Task: estimate the DFT-PBEsol result for Mo5 Ni1 (space group C2/m, monoclinic).
Answer: D(E) averaged from about 0.2 eV below to about 0.2 eV above EF 0.859 states/eV per atom

Task: estimate the WC result for Ag1 Pt1 W6 (space group Pm-3, cubic) (on the lattice of Nb6PtAg).
Answer: D(E) averaged from about 0.2 eV below to about 0.2 eV above EF 1.022 states/eV per atom

Q: What does DFT-HSE06 give for monoclinic RhBi2(010) surface (13.6 Å film)?
A: The D(E) averaged from about 0.2 eV below to about 0.2 eV above EF is 0.322 states/eV per atom.

Q: What does DFT (LDA) give for TlIrS2 (space group R-3m)?
A: The D(E) averaged from about 0.2 eV below to about 0.2 eV above EF is 0.241 states/eV per atom and the mean Fermi velocity ⟨vF⟩ is 3.162 10⁵ m/s.

Task: estimate the DFT-r2SCAN result for P1 Sc4 Se3 (space group Pm-3m, cubic) (+2% biaxial strain in the (111) plane, other dimensions held).
Answer: D(E) averaged from about 0.2 eV below to about 0.2 eV above EF 0.510 states/eV per atom, ΔE vs. the undeformed cell 10.21 meV per atom and average in-plane normal stress (+ tensile, − compressive) 3.912 GPa

Task: estimate the DFT-PBEsol result for TaCu (space group Pm-3m).
Answer: D(E) averaged from about 0.2 eV below to about 0.2 eV above EF 0.470 states/eV per atom and mean Fermi velocity ⟨vF⟩ 3.724 10⁵ m/s

Q: What does WC give for nickeline (NiAs) (space group P63/mmc) (+1.5% biaxial strain in the (0001) plane)?
A: The D(E) averaged from about 0.2 eV below to about 0.2 eV above EF is 0.622 states/eV per atom and the mean Fermi velocity ⟨vF⟩ is 5.178 10⁵ m/s.

Task: estimate the r²SCAN+SOC result for Ga3 Nb5(101) surface (space group I4/mcm, tetragonal) (4.5 Å film).
Answer: D(E) averaged from about 0.2 eV below to about 0.2 eV above EF 0.772 states/eV per atom

Task: estimate the DFT-HSE06 result for Ag1 Au2 Ge1 Sr1 (space group Imm2, orthorhombic).
Answer: D(E) averaged from about 0.2 eV below to about 0.2 eV above EF 0.348 states/eV per atom

Task: estimate the r²SCAN+D3(BJ)-ATM+SOC result for the (11-20) surface of Pt2AuZn7 (space group P3m1) (8.5 Å film).
Answer: D(E) averaged from about 0.2 eV below to about 0.2 eV above EF 0.332 states/eV per atom

Task: estimate the DFT-r2SCAN result for Cu1 Ti5(100) surface (space group Cmmm, orthorhombic) (4.0 Å film).
Answer: D(E) averaged from about 0.2 eV below to about 0.2 eV above EF 1.348 states/eV per atom

Q: What does DFT-HSE06 give for TiNbCAs (space group P-6m2)?
A: The D(E) averaged from about 0.2 eV below to about 0.2 eV above EF is 0.216 states/eV per atom.